1. Ca6MoO8 [I4/mmm]: r2SCAN+U formation energy relative to the convex hull 9 meV/atom, D_calc 3.63 g/cc
2. Ag₂BeSnS₄ [I-42m], electrons: r2SCAN+SOC (remark: The undoped crystal's own electrons and holes change the coefficient by 10 μV/K or more up to 10¹⁸ per cm³ at 900 K, and the second set's often at heavier doping and lower temperature too. Those values hang on the gap, and on giving electrons and holes the same relaxation time. r2SCAN usually makes a gap too narrow. HSE06 gives these bands a gap of 1.45 eV) largest ratio of power factor to scattering time at 300 K 4.9 ×10¹⁰ W/(m K² s), largest ratio of power factor to scattering time at 600 K 15 ×10¹⁰ W/(m K² s), largest ratio of power factor to scattering time at 900 K 28 ×10¹⁰ W/(m K² s)